| Crystal | Functional | Remark | κ_min (Cahill-Pohl, 300 K) [W/m-K] | High-temperature amorphous limit of thermal conductivity (Cahill–Pohl) [W/m-K] | vL [km s⁻¹] | Shear wave speed [km s⁻¹] |
|---|---|---|---|---|---|---|
| melt-quenched amorphous GeAsTeSe (atomic ratio Ge:As:Te:Se = 13:42:25:20) | r2SCAN+rVV10 | a learned potential made the glass; its conductivities tend to be high | 0.29 | 0.29 | 2.40 | 1.31 |
| amorphous Si57Ge29Ca14 oxide | r2SCAN+rVV10 | a learned potential made the glass | 0.90 | 1.0 | 4.97 | 2.84 |
| melt-quenched amorphous Ta–Bi–O (22.1 at.% Ta, 9 at.% Bi and 68.8 at.% O) | r2SCAN+rVV10 | a learned potential made the glass | 0.66 | 0.70 | 3.49 | 1.95 |
| melt-quenched amorphous AsSbTe (atomic ratio As:Sb:Te = 37:22:41) | r2SCAN+rVV10 | a learned potential made the glass; its conductivities tend to be high | 0.26 | 0.26 | 2.29 | 1.24 |
| melt-quenched amorphous La–Hf–Al–O (22.3 at.% La, 11 at.% Hf, 4.5 at.% Al and 62.2 at.% O) | r2SCAN+rVV10 | a learned potential made the glass | 0.78 | 0.85 | 4.61 | 2.37 |
| amorphous Zr39Te61 oxide | r2SCAN+rVV10 | a learned potential made the glass | 0.66 | 0.70 | 3.66 | 2.04 |
| melt-quenched amorphous Si–K–O (27.5 at.% Si, 11.8 at.% K and 60.8 at.% O) | r2SCAN+rVV10 | a learned potential made the glass; the cells have voids | 0.80 | 0.87 | 4.56 | 2.72 |